## LaSO (space group Cmce)
PBEsol results
unit-cell volume (24 atoms): 453.0 Å³

## Ta4NbTiC3 (space group P3m1, No. 156)
r²SCAN results
unit-cell volume (9 atoms): 123.5 Å³

## RbNaAsH (space group P3m1, No. 156)
LDA results
unit-cell volume (4 atoms): 95.66 Å³

## B2 CoAl (space group Pm-3m)
LDA results
unit-cell volume: 21.72 Å³
number of formula units Z: 1
volume per atom: 10.86 Å³

## aluminum antimonide
SCAN results
unit-cell volume (8 atoms): 232.9 Å³

## Mg5Pd (space group P4/mmm, No. 123)
PBEsol results
unit-cell volume (Z = 1): 120.5 Å³

## LiCuF2 (space group R-3m, No. 166)
PBEsol+U results
unit-cell volume (hexagonal axes, Z = 3): 127.4 Å³

## NiZrWN4 (space group P2/c, No. 13)
r²SCAN results
unit-cell volume: 169.4 Å³
number of formula units Z: 2
volume per atom: 12.10 Å³

## Mo3N5 (space group Cmcm, No. 63)
r2SCAN+rVV10 results
unit-cell volume (32 atoms): 380.5 Å³

## LiBaSb (space group P63/mmc)
r²SCAN results
unit-cell volume: 192.8 Å³
number of atoms in the cell: 6

## Pt2AgCu3 (space group P4/mmm, No. 123)
vdW-DF3-opt1 results
unit-cell volume: 81.59 Å³
number of formula units Z: 1
volume per atom: 13.60 Å³

## Hg2ScBr5 (space group C2/m, No. 12)
r2SCAN+rVV10 results
unit-cell volume (32 atoms): 959.7 Å³